Simulation summary

1. KNa2CrF6 [#14]: r2SCAN+U formation energy -3.07 eV/atom
2. Sn0.738Ti0.262O2 [#136], disordered solid solution: r²SCAN average nearest-neighbor distance d(Sn–O) 2.06 Å, average nearest-neighbor distance d(Ti–O) 1.98 Å